Computed values

Calculations on SrBe3O4 (P-62c) with r2SCAN yield an in-plane electron effective mass m*ab of 0.48 mₑ and an electron effective mass along [001] of 0.61 mₑ.
Calculations on L12 Ni3Ge (double counting: fixed, bands: r2scan, kelvin: 600) with r2SCAN+DMFT at 600 K with a fixed double counting, paramagnetic yield a DMFT-calculated electronic gap of the paramagnet of 0.0 eV, a largest long-lived local moment of the paramagnet along a single axis from dynamical mean-field theory of 0.08 μ_B and a largest equal-time local moment along one axis in DMFT of 0.99 μ_B.
With EAM (force field), we obtain for orthorhombic Fe1 Ni14 Pt1 (No. 38) (remark: without LO-TO splitting) a highest-frequency Γ mode without LO–TO splitting of 312 cm^-1.
With r2SCAN, we obtain for trigonal Ga2 Mg1 Y1 Zn2 (No. 164) (remark: metallic, and in good metals electrons carry most of the heat) a bulk-to-shear modulus ratio of 1.44, a compressional wave velocity of 4.98 km/s, a vt of 2.99 km/s, a Debye-averaged speed of sound of 3.31 km/s, a Debye temperature (ΘD) of 373 K and a κL,min of 0.88 W/m·K.
Calculations on MgBe2ZnS4 (P-42m) with PBEsol+U yield an εs of 8.
With r2SCAN+rVV10, we obtain for trigonal Mg5 Sb4 Sr1 (No. 164) an average net Bader charge per Sr atom of 1.43 e, an average net Bader charge per Mg atom of 1.57 e and an average net Bader charge per Sb atom of -2.32 e.
Calculations on cubic Fe8 Mn1 Sb7 Ta7 Te1 (No. 216) with r2SCAN yield a net spin moment of 0.1 Bohr magnetons per atom.
Calculations on monoclinic Co1 Ga2 Na2 O6 (No. 12) with HSE06 yield a calculated electronic band gap of 3.1 eV.